Simulation summary

ScIrSn [P-62m] / r²SCAN / Sc 3d PDOS per atom integrated over occupied states 1.8 / scandium 3d band centre (filled states only, Fermi level at zero) -2.21 eV / Ir 5d PDOS per atom integrated over occupied states 8.2 / iridium 5d band centre (filled states only, Fermi level at zero) -2.62 eV / Sn 5s PDOS per atom integrated over occupied states 1.4 / tin 5s band centre (filled states only, Fermi level at zero) -8.10 eV
Ga9Pt2Yb3 [Immm] / r²SCAN / Yb 5d PDOS per atom integrated over occupied states 2.0 / ytterbium 5d band centre (filled states only, Fermi level at zero) -3.92 eV / Yb 4f PDOS per atom integrated over occupied states 13.7 / ytterbium 4f band centre (filled states only, Fermi level at zero) -0.31 eV / Pt 5d PDOS per atom integrated over occupied states 8.9 / platinum 5d band centre (filled states only, Fermi level at zero) -3.80 eV
VUNaO6 [P21/c] / r²SCAN / O 2p PDOS per atom integrated over occupied states 4.6 / occupied O 2p band centre relative to the VBM -2.35 eV
Pt9FeTi2 [P4/mmm] / r²SCAN / Ti 3d PDOS per atom integrated over occupied states 2.7 / titanium 3d band centre (filled states only, Fermi level at zero) -3.25 eV / Fe 3d PDOS per atom integrated over occupied states 6.3 / iron 3d band centre (filled states only, Fermi level at zero) -4.42 eV / Pt 5d PDOS per atom integrated over occupied states 9.0 / platinum 5d band centre (filled states only, Fermi level at zero) -3.87 eV
InAcLaN3 [P21/m] / r²SCAN / La 5d PDOS per atom integrated over occupied states 1.5 / occupied La 5d band centre relative to the VBM -2.13 eV / La 4f PDOS per atom integrated over occupied states 0.2 / occupied La 4f band centre relative to the VBM -1.25 eV / In 5s PDOS per atom integrated over occupied states 0.8 / occupied In 5s band centre relative to the VBM -6.02 eV
wurtzite LiI / r2SCAN+rVV10 / I 5p PDOS per atom integrated over occupied states 5.7 / occupied I 5p band centre relative to the VBM -1.01 eV
CuAsOSe [P21] / r²SCAN / Cu 3d PDOS per atom integrated over occupied states 9.8 / occupied Cu 3d band centre relative to the VBM -2.32 eV / As 4s PDOS per atom integrated over occupied states 1.6 / occupied As 4s band centre relative to the VBM -9.58 eV / As 4p PDOS per atom integrated over occupied states 1.9 / occupied As 4p band centre relative to the VBM -5.01 eV
TlMnInF6 [P-31c] / r2SCAN+U / Tl 6s PDOS per atom integrated over occupied states 1.9 / occupied Tl 6s band centre relative to the VBM -2.60 eV / Tl 6p PDOS per atom integrated over occupied states 0.3 / occupied Tl 6p band centre relative to the VBM -4.11 eV / Mn 3d PDOS per atom integrated over occupied states 5.1 / occupied Mn 3d band centre relative to the VBM -1.67 eV
CuSe2O5 [P21/c] / r2SCAN+U / Cu 3d PDOS per atom integrated over occupied states 9.2 / occupied Cu 3d band centre relative to the VBM -3.15 eV / Se 4p PDOS per atom integrated over occupied states 2.1 / occupied Se 4p band centre relative to the VBM -4.94 eV / O 2p PDOS per atom integrated over occupied states 4.9 / occupied O 2p band centre relative to the VBM -2.92 eV
BiSn2Rb2P [P3m1] / r2SCAN+rVV10 / Bi 6s PDOS per atom integrated over occupied states 1.7 / bismuth 6s band centre (filled states only, Fermi level at zero) -10.90 eV / Bi 6p PDOS per atom integrated over occupied states 3.6 / bismuth 6p band centre (filled states only, Fermi level at zero) -2.49 eV / P 3p PDOS per atom integrated over occupied states 3.9 / phosphorus 3p band centre (filled states only, Fermi level at zero) -3.07 eV
Fe3Sr5F19 [Cc] / r2SCAN+U / Fe 3d PDOS per atom integrated over occupied states 5.5 / occupied Fe 3d band centre relative to the VBM -5.11 eV / F 2p PDOS per atom integrated over occupied states 5.7 / occupied F 2p band centre relative to the VBM -2.03 eV
ScCo3Cs2F12 [P-1] / r2SCAN+U / Cs 5p PDOS per atom integrated over occupied states 6.0 / occupied Cs 5p band centre relative to the VBM -7.11 eV / Co 3d PDOS per atom integrated over occupied states 7.0 / occupied Co 3d band centre relative to the VBM -3.39 eV / Sc 3d PDOS per atom integrated over occupied states 1.0 / occupied Sc 3d band centre relative to the VBM -4.92 eV
Pd15AgBi4 [P4/mmm] / r²SCAN / Pd 4d PDOS per atom integrated over occupied states 9.4 / palladium 4d band centre (filled states only, Fermi level at zero) -2.73 eV / Ag 4d PDOS per atom integrated over occupied states 9.8 / silver 4d band centre (filled states only, Fermi level at zero) -4.21 eV / Bi 6s PDOS per atom integrated over occupied states 1.7 / bismuth 6s band centre (filled states only, Fermi level at zero) -11.46 eV
Nb2TiGe2 [P4/mbm] / r²SCAN / Ge 4p PDOS per atom integrated over occupied states 2.9 / germanium 4p band centre (filled states only, Fermi level at zero) -3.98 eV
Ga4CuPdSc2 [Amm2] / r²SCAN / Sc 3d PDOS per atom integrated over occupied states 1.8 / scandium 3d band centre (filled states only, Fermi level at zero) -2.06 eV / Pd 4d PDOS per atom integrated over occupied states 9.2 / palladium 4d band centre (filled states only, Fermi level at zero) -4.03 eV / Cu 3d PDOS per atom integrated over occupied states 9.6 / copper 3d band centre (filled states only, Fermi level at zero) -3.75 eV
Al4Zn2Ag5 [C2/m] / r²SCAN / Ag 4d PDOS per atom integrated over occupied states 9.8 / silver 4d band centre (filled states only, Fermi level at zero) -5.53 eV / Zn 3d PDOS per atom integrated over occupied states 10 / zinc 3d band centre (filled states only, Fermi level at zero) -8.00 eV / Al 3p PDOS per atom integrated over occupied states 2.6 / aluminum 3p band centre (filled states only, Fermi level at zero) -3.84 eV
CoScY2Ca [P4/mmm] / r²SCAN / Y 4d PDOS per atom integrated over occupied states 2.2 / yttrium 4d band centre (filled states only, Fermi level at zero) -1.47 eV / Sc 3d PDOS per atom integrated over occupied states 1.7 / scandium 3d band centre (filled states only, Fermi level at zero) -1.53 eV / Co 3d PDOS per atom integrated over occupied states 8.0 / cobalt 3d band centre (filled states only, Fermi level at zero) -2.05 eV
GaCo5Ti4 [P4/mmm] / r²SCAN / Ga 4p PDOS per atom integrated over occupied states 2.5 / gallium 4p band centre (filled states only, Fermi level at zero) -4.01 eV
Al4Ga3AuCa2 [P-4m2] / r²SCAN / Au 5d PDOS per atom integrated over occupied states 9.6 / gold 5d band centre (filled states only, Fermi level at zero) -5.55 eV / Ga 4s PDOS per atom integrated over occupied states 1.1 / gallium 4s band centre (filled states only, Fermi level at zero) -7.05 eV / Ga 4p PDOS per atom integrated over occupied states 2.7 / gallium 4p band centre (filled states only, Fermi level at zero) -3.21 eV
Al3Dy2Ge4 [Cmce] / r²SCAN / Dy 5d PDOS per atom integrated over occupied states 2.2 / dysprosium 5d band centre (filled states only, Fermi level at zero) -3.39 eV / Al 3p PDOS per atom integrated over occupied states 1.9 / aluminum 3p band centre (filled states only, Fermi level at zero) -5.39 eV / Ge 4s PDOS per atom integrated over occupied states 1.3 / germanium 4s band centre (filled states only, Fermi level at zero) -8.94 eV
Cd4Te3Se [P-43m] / r2SCAN+rVV10 / Cd 4d PDOS per atom integrated over occupied states 10 / occupied Cd 4d band centre relative to the VBM -8.24 eV / Te 5s PDOS per atom integrated over occupied states 1.9 / occupied Te 5s band centre relative to the VBM -10.72 eV / Te 5p PDOS per atom integrated over occupied states 5.1 / occupied Te 5p band centre relative to the VBM -1.91 eV
Ba8PtIn2 [C2/m] / r²SCAN / In 5p PDOS per atom integrated over occupied states 3.6 / indium 5p band centre (filled states only, Fermi level at zero) -0.81 eV
NpScSrO6 [P-31c] / r²SCAN / O 2p PDOS per atom integrated over occupied states 4.7 / occupied O 2p band centre relative to the VBM -1.93 eV
tetragonal Mo3Gd2O12 / r²SCAN / Gd 5d PDOS per atom integrated over occupied states 1.1 / occupied Gd 5d band centre relative to the VBM -2.67 eV / Gd 4f PDOS per atom integrated over occupied states 7.0 / occupied Gd 4f band centre relative to the VBM -1.98 eV / Mo 4d PDOS per atom integrated over occupied states 3.4 / occupied Mo 4d band centre relative to the VBM -3.51 eV
Pt2IrMo [Pmm2] / r²SCAN / Mo 4d PDOS per atom integrated over occupied states 5.1 / molybdenum 4d band centre (filled states only, Fermi level at zero) -3.20 eV / Ir 5d PDOS per atom integrated over occupied states 7.9 / iridium 5d band centre (filled states only, Fermi level at zero) -3.43 eV / Pt 5d PDOS per atom integrated over occupied states 8.9 / platinum 5d band centre (filled states only, Fermi level at zero) -3.89 eV
CrMgN2 [P63/mmc] / r²SCAN / Cr 3d PDOS per atom integrated over occupied states 4.4 / occupied Cr 3d band centre relative to the VBM -3.15 eV / N 2p PDOS per atom integrated over occupied states 4.4 / occupied N 2p band centre relative to the VBM -4.18 eV
PtAsP [P213] / r²SCAN / P 3p PDOS per atom integrated over occupied states 3.5 / occupied P 3p band centre relative to the VBM -4.07 eV
LuTlSiS4 [P212121] / r²SCAN / Si 3p PDOS per atom integrated over occupied states 2.2 / S 3p PDOS per atom integrated over occupied states 4.7 / occupied S 3p band centre relative to the VBM -1.96 eV
NpMg3Li2S6 [C2/m] / r²SCAN / Np 6d PDOS per atom integrated over occupied states 2.4 / Np 5f PDOS per atom integrated over occupied states 4.0 / occupied Np 5f band centre relative to the VBM -0.63 eV / S 3p PDOS per atom integrated over occupied states 5.1 / occupied S 3p band centre relative to the VBM -2.13 eV
Tl2UNpS6 [P21/c] / r2SCAN+rVV10 / Np 6d PDOS per atom integrated over occupied states 2.3 / Np 5f PDOS per atom integrated over occupied states 3.9 / occupied Np 5f band centre relative to the VBM -1.07 eV / S 3p PDOS per atom integrated over occupied states 4.3 / occupied S 3p band centre relative to the VBM -2.20 eV
Zn2Pd2La3Si4 [Immm] / r²SCAN / La 5d PDOS per atom integrated over occupied states 2.1 / lanthanum 5d band centre (filled states only, Fermi level at zero) -2.61 eV / La 4f PDOS per atom integrated over occupied states 0.2 / lanthanum 4f band centre (filled states only, Fermi level at zero) -1.74 eV / Pd 4d PDOS per atom integrated over occupied states 9.2 / palladium 4d band centre (filled states only, Fermi level at zero) -3.55 eV
AuIr3La2Sb4 [P-4m2] / r²SCAN / La 5d PDOS per atom integrated over occupied states 2.2 / lanthanum 5d band centre (filled states only, Fermi level at zero) -2.59 eV / La 4f PDOS per atom integrated over occupied states 0.2 / lanthanum 4f band centre (filled states only, Fermi level at zero) -1.67 eV / Ir 5d PDOS per atom integrated over occupied states 8.2 / iridium 5d band centre (filled states only, Fermi level at zero) -2.80 eV